First-principles data

Within r2SCAN+rVV10, Cu₂MgGeSe₄ in Pmn2₁ is found to have a ΔHf of -0.56 eV/atom.
Within r2SCAN shifted to the HSE06 gap, RbZn2(BO3)Cl2 in R32 is found to have a direct absorption onset at α = 1 μm⁻¹ of 5.99 eV, a computed absorption onset energy minus bandgap of 0.38 eV, a direct absorption onset at α = 10 μm⁻¹ of 6.69 eV, an α_direct at λ = 589 nm of 0.00 per μm and a maximum theoretical PV efficiency for a 0.5-micrometer-thick absorber (direct absorption only) of 0.0 %.
Within r2SCAN+SOC, CB electrons in Ca₃Al₂Ge₂ in Immm (remark: The undoped crystal's own electrons and holes change the coefficient by 10 μV/K or more up to 10²¹ per cm³ at 300 K, up to 10²¹ at 600 K and up to 10²¹ at 900 K, and the second set's often at heavier doping and lower temperature too. Those values, of which some even have their sign reversed, hang on the overlap, and on giving electrons and holes the same relaxation time. r2SCAN can close a real gap. HSE06 gives these bands no gap) is found to have a Seebeck coefficient at 600 K and a carrier concentration of 1e+18 cm⁻³ of -2 μV/K, a Seebeck coefficient at 600 K and a carrier concentration of 1e+19 cm⁻³ of -2 μV/K and a Seebeck coefficient at 600 K and a carrier concentration of 1e+20 cm⁻³ of -1 μV/K.
C at the Si position (CSi) in non-crystalline aluminum-silicon-oxygen (25 at.% Al, 12.5 at.% Si and 62.5 at.% O) (mean over sites) was studied in HSE06 (remark: this method failed its lab check; a learned potential made the glass; HSE06 spreads holes too much in silica; the carrier often lies away from the defect), where its charge-state transition level (1+/0) referenced to the VBM equals 0.60 eV and its donor ionization energy (1+/0) equals 5.14 eV.
Y₃NpS₄ in R-3m was studied in r²SCAN, where its Np local moment equals 3.74 μB.
Ag(111) [Fm-3m]/Nb₅Te₄(110) [I4/m], lattice match 2 was studied in r2SCAN+rVV10, where its ideal work of separation equals 1.11 J m⁻², its minimum atom–atom distance between film and substrate equals 2.73 Å and its Φ(Ag) − Φ(Nb₅Te₄) equals 0.481 eV.
C4H20I8N2O4Sb2 in P21/c was studied in HSE06, where its computed minimum direct band gap equals 2.62 eV, its computed Eg^SOC equals 2.28 eV and its computed smallest direct gap including spin–orbit coupling (SOC) equals 2.28 eV.
Pb3Ti4SnW4O24 in P1 was studied in G0W0 with spin-orbit coupling, where its computed energy gap equals 3.25 eV.
Within HSE06+SOC, electrons in BiScO3 in R3c is found to have a Seebeck coefficient at 900 K and a carrier concentration of 1e+18 cm⁻³ of -693 μV/K, a Seebeck coefficient at 900 K and a carrier concentration of 1e+19 cm⁻³ of -495 μV/K, a Seebeck coefficient at 900 K and a carrier concentration of 1e+20 cm⁻³ of -299 μV/K and a Seebeck coefficient at 900 K and a carrier concentration of 1e+21 cm⁻³ of -122 μV/K.
Within PET-MAD, harmonic, on a structure that the potential relaxed and DFT didn't, BaSrZrO₄ in P-42₁m is found to have a lowest Γ-point optical phonon frequency from a machine-learned potential (negative if imaginary) of 62 cm⁻¹, a highest Γ-point phonon frequency without LO-TO splitting (machine-learning potential) of 776 cm⁻¹, a phonon ω_min over cell-doubling q (ML potential, < 0 if imaginary) of 38 cm⁻¹, a MLIP minimum phonon frequency ω_min (negative if imaginary, otherwise 0) of 0 cm⁻¹, a phonon ω_max (MLIP) of 778 cm⁻¹ and a MLIP-predicted mean phonon wavenumber of 263 cm⁻¹.
Within r²SCAN, Cd substituting for Pd in Y4Pd2Ag in R-3m (1 in 8) is found to have a ΔE_sub of 1.17 eV.
Within r2SCAN with HSE06 band edges, Sn on Sb's site in Cu3SbSe3 in Pnma is found to have an acceptor ionization energy (0/1-) of 0.03 eV and a charge-state transition level (0/1-) under the CBM of 1.29 eV.
WRh6Sn in P4/mmm was studied in r²SCAN, where its minimum Rh–Rh interatomic distance equals 2.67 Å, its dNN(W–Rh) equals 2.67 Å and its dNN(Rh–Sn) equals 2.74 Å.
Within r²SCAN, AgPtIrO6 in P-31c is found to have an average QTAIM atomic volume of Ag of 15.6 Å³, an average QTAIM atomic volume of Pt of 12.3 Å³, an average QTAIM atomic volume of Ir of 11.0 Å³ and an average QTAIM atomic volume of O of 11.6 Å³.
Within r²SCAN, Ca₄AgGa₃ in Pmm2 is found to have a real part of the relative permittivity at 633 nm of -8.2 and an ε″(633 nm) of 14.
ZnIn₂SnP₄ in I-42m was studied in r²SCAN, where its lattice contribution to the thermal conductivity along a at 300 K (Boltzmann transport, r2SCAN functional) equals 38.25 W/(m·K), its κph(300 K) parallel to b from the Peierls–Boltzmann equation at the r²SCAN level equals 38.25 W/(m·K), its lattice thermal conductivity along the c axis at 300 K (BTE, r2SCAN) equals 38.95 W/(m·K), its phonon mean free path at 50% cumulative lattice thermal conductivity at 300 K (BTE, r2SCAN) equals 444.1 nm, its mean κ_lat at 300 K with no phonon–isotope scattering (r2SCAN phonon BTE) equals 40.95 W/(m·K) and its four-phonon contribution to the total scattering rate of heat-carrying phonons at 300 K (BTE, r2SCAN) equals 19.7 %.
Rb₄BeH₆ in Cm was studied in r²SCAN, where its main component Vzz of the EFG tensor at Be equals -0.082 ×10²¹ V/m², its EFG asymmetry parameter η at the Be site equals 0.59, its absolute value of the nuclear quadrupole coupling constant of beryllium equals 0.105 MHz and its frequency of the uppermost Be NQR line equals 0.055 MHz.
BaCu3Te3 in P63/m was studied in r2SCAN+rVV10, where its highest zone-centre vibrational wavenumber excluding the longitudinal-optical (LO) shift equals 175 cm⁻¹, its lowest optical phonon frequency equals 41 cm⁻¹ and its frequency of Ba vibrating in phase with its periodic images equals 94 cm⁻¹.
Within r²SCAN, B2 ScCu in Pm-3m is found to have a compression modulus of 95 GPa.
W₃₁Mo in Fm-3m was studied in r²SCAN, where its compression modulus equals 320 GPa.
Within r²SCAN, Ac2ZnRhO6 in P21/c is found to have a mean net atomic charge of Zn from Bader analysis of 1.39 e, a mean net atomic charge of Rh from Bader analysis of 1.55 e, a mean net atomic charge of Ac from Bader analysis of 2.29 e and a mean net atomic charge of O from Bader analysis of -1.25 e.
pyrite-type SiN₂ (-2% uniaxial strain along [111]) was studied in PBEsol, where its cell volume per atom equals 7.2 Å^3/atom.
Tb₃GaO₆ in Cmc2₁ was studied in r²SCAN, where its constant-volume specific heat capacity at 298 K equals 0.308 kJ/(kg K).
Within HSE06, LiMnNpO₆ in P4₂nm is found to have a computed minimum direct band gap of 2.63 eV and a computed Eg^SOC of 2.19 eV.
Sc₅RuGa₄(100) surface in P4/mmm (terminated by 5 Sc over RuGa₄) was studied in r²SCAN, where its work function Φ equals 3.52 eV.
monolayer MoTe2 on Mo(100) was studied in r2SCAN+rVV10 (remark: the sheet didn't stay whole), where its rigid work of separation equals 2.432 J m⁻², its height of the monolayer above the substrate surface equals 2.167 Å, its work function Φ of the contact equals 3.933 eV and its change in E_vac after adding the 2D layer equals 0.595 eV.
SnPtS2TeSe in C2/m (-1.2% uniaxial strain along [010]) was studied in MVS, where its computed direct gap Eg,dir equals 1.437 eV.
ScPdAuIn in F-43m was studied in r²SCAN, where its interband part of Im ε(ω) at a photon energy of 0.5 eV equals 87, its interband part of Im ε(ω) at a photon energy of 0.75 eV equals 27, its interband part of Im ε(ω) at a photon energy of 1 eV equals 35, its interband part of Im ε(ω) at a photon energy of 1.25 eV equals 27, its interband part of Im ε(ω) at a photon energy of 1.5 eV equals 13 and its interband part of Im ε(ω) at a photon energy of 2 eV equals 6.3.
Within r²SCAN, HoAsS in Pnma (at 600 K) (remark: metallic, and in good metals electrons carry most of the heat; the lattice part leaves out scattering by electrons, so may be too high) is found to have a phonon thermal conductivity in the a direction inside one 100 nm grain of 1.5 W/(m·K), a κL ∥ b (within one 100 nm grain) of 4.5 W/(m·K) and a κL along c in a single 100 nm grain of 4.1 W/(m·K).
Within r²SCAN, MgRuB in Fddd is found to have a compression modulus of 169 GPa.
Ge5Si8C in R3m (-3% biaxial strain in the (0001) plane) was studied in r²SCAN, where its lattice strain perpendicular to the (0001) planes equals 1.234 %.
Within HSE06, Ca₃Fe₅Sn₃O₁₆ in Pm is found to have a computed energy gap of 0.00 eV.